formula; space group; case; theory; remark; result; expt.
Y₂ScRu; Imm2; -; r2SCAN; -; "colour CIELAB (L*) 75; colour CIELAB (a*) -2; colour CIELAB (b*) 1; colour CIELAB (C*) 2"; -
Ge₂As₂O₇; P1̄; -; r2SCAN; -; "energy above hull 76 meV/atom; cohesive energy 4.53 eV/atom; density 3.81 g/cm³"; -
Hf₃Co₄Ge₄; Immm; -; PBEsol; -; bulk modulus 187 GPa; -
RbCd(SO4)2; P-3; -; r2SCAN; -; "resistivity times mean free path along worst axis 83.5 ×10⁻¹⁶ Ω m²; spin polarisation of current -100 %"; -
GeAsS; Pnna; -; r²SCAN+rVV10; -; "bulk over shear modulus 1.58; longitudinal sound speed 3.58 km/s; transverse sound speed 2.10 km/s; mean sound speed 2.32 km/s; Debye temperature 239 K; minimum lattice thermal conductivity 0.52 W/(m K)"; -
Li₃Cr₂NpS₆; C2/m; -; r²SCAN shifted to the HSE06 gap; -; "theoretical onset above band gap 0.07 eV; onset of direct absorption at 10 per μm 1.86 eV; direct absorption at 589 nm 25 per μm; efficiency of an ideal solar cell 0.5 μm thick by direct absorption 28.3 %"; -
KBeGaCl4; P21/m; -; r²SCAN+rVV10; -; "mean Bader charge (K) 0.86 e; mean Bader charge (Be) 1.72 e; mean Bader charge (Ga) 0.77 e; mean Bader charge (Cl) -0.84 e"; -
Sc2ZrRu3; P4/mmm; -; r2SCAN; -; formation energy -0.66 eV per atom; -
YScHf; Cmcm; -; r2SCAN; -; "interband ε2 (0.5 eV) 53; interband ε2 (0.75 eV) 40; interband ε2 (1 eV) 30; interband ε2 (1.25 eV) 29; interband ε2 (1.5 eV) 22; interband ε2 (2 eV) 21"; -
SrAu₂Se₂; I4₁/amd; -; r²SCAN+rVV10; -; "shear modulus 9.5 GPa; Young's modulus 26.3 GPa; Poisson ratio 0.39; density 8.13 g/cm³; hydrostatic bulk modulus 37.6 GPa; universal anisotropy index 7.9"; -
VPS4; C2/m; -; r²SCAN+rVV10; -; "Neel temperature 30 K; mean field temperature 86 K; Curie Weiss temperature -104 K; magnon bandwidth 20 meV; fastest magnon speed 11 km/s; slowest magnon speed 3.3 km/s"; -
NdIn₃Al₈Sb₁₂; P1; spin polarization neglected; HSEsol; -; density 4.94 g/cm³; -
K₂Cu₃(SeO₃)₄; P1̄; -; r²SCAN+U; -; "mean Bader basin volume (K) 19.3 Å³; mean Bader basin volume (Cu) 10.1 Å³; mean Bader basin volume (Se) 15.0 Å³; mean Bader basin volume (O) 14.9 Å³"; -
defect chalcopyrite ZnGa₂S₄; -; -; r2SCAN; -; "shear modulus 31.9 GPa; Young's modulus 79.4 GPa; Poisson ratio 0.24; density 3.77 g/cm³; hydrostatic bulk modulus 51.3 GPa; universal anisotropy index 0.92"; density = 3.8 g/cm³ (defect chalcopyrite, structure uncertain)
InGaAs₂; P4̄m2; Snᵢ diffusion, ordered zinc-blende, charge state +2; r2SCAN; In r2SCAN a form with the displaced host atom further from the guest, or the host further rearranged, lies up to 0.1 eV below the lowest compact form; "migration barrier (within the (0 0 1) plane) 0.89 eV; upper bound on the migration barrier (in all three dimensions) 0.95 eV"; -
DyCu4In; F-43m; electrons; HSE06; -; "Seebeck coefficient at 600 K (doping 1e+18 per cm³) 21 μV/K; Seebeck coefficient at 600 K (doping 1e+19 per cm³) 16 μV/K; Seebeck coefficient at 600 K (doping 1e+20 per cm³) -27 μV/K"; -
hexagonal Nb₄AlC₃(0001) on top of fluorite CaF₂(110); -; -; r²SCAN+rVV10; this method failed a lab check: work of separation; work of separation 0.70 J/m²; -
KTlBa₂F₈; P2/m; -; HSE06; -; theoretical band gap 4.73 eV; -
C₁₃H₁₉F₂NO₅; P1̄; -; r²SCAN+rVV10; -; hole mass (at 3° from the normal to the ab plane) 13 m_e; -
ScPSe₂S₂; P1̄; -; r²SCAN+rVV10; -; "energy above hull 5 meV/atom; cohesive energy 4.20 eV/atom; density 3.44 g/cm³"; -
Sc₂CF₂; P3̄m1; point defect Fe_Sc, at the allowed chemical potentials that minimize its formation energy; r²SCAN+rVV10 with HSE06 band edges; further charges may be stable; formation energy with Fermi level in mid gap 2.43 eV; -
SrGe₂As₂; P4₂mc; -; HSE06; -; theoretical least direct gap 0.78 eV; -
KIrSe₂; P3̄m1; -; PBEsol; -; mean electron effective mass 0.35 electron masses; -
Na₂NiPd₂O₆; C2/m; -; HSE06; -; sizes of the largest moments within atomic spheres (Ni) 1.70 μB; -
HfNb₂Ru₅B₂; Cmmm; -; r2SCAN; -; "states at the Fermi level per eV per atom of its element (Hf 5d) 0.13; states at the Fermi level per eV per atom of its element (Nb 4d) 0.35; states at the Fermi level per eV per atom of its element (Ru 4d) 0.19; states at the Fermi level per eV per atom of its element (B 2p) 0.089"; -
Li₄CrHf₃S₈; R3̄m; -; r2SCAN; -; "nearest neighbours (Cr–S) 2.55 Å; nearest neighbours (Hf–S) 2.56 Å; nearest neighbours (Li–S) 2.60 Å"; -
MgAlB₄; P6/mmm; -; r²SCAN+rVV10; -; bulk modulus 180 GPa; -
MgIr2Sn2; P2/c; -; r2SCAN; -; "lattice constant a 4.319 Å; lattice constant b 9.795 Å; lattice constant c 6.197 Å"; -
Zr₃S₃Se₂Te; Cm; +1.5% biaxial strain parallel to (001), zero out-of-plane strain; rVV10; -; lowest optical phonon at the zone centre (negative if imaginary) 50.02 cm⁻¹; -
lacroixite (NaAl(PO₄)F); -; -; r2SCAN; -; "strongest infrared line 1050 cm-1; strongest infrared line's intensity 897 km/mol; total infrared intensity 4868 km/mol; highest polar longitudinal frequency 1173 cm-1"; -
CuSO₄; P2₁/m; -; PBEsol+D3; not the ground state; largest spin moment on one atom 0.567 μB; CuSO4 (Pnma): ordered moment = 0.83 μB (for Cu, 4.2 K)
Sr₃NF₃; Pm3̄m; evaluated at temperature T = 300 K; r2SCAN; -; "lattice thermal conductivity 5.5 W/(m K); isotopically pure lattice thermal conductivity 5.5 W/(m K); lattice thermal conductivity in 100 nm grains 3.5 W/(m K); lattice thermal diffusivity 2.8 mm²/s; isochoric heat capacity 1.96 MJ/(m³ K); heat capacity weighted anharmonic linewidth percent of frequency 5.2"; -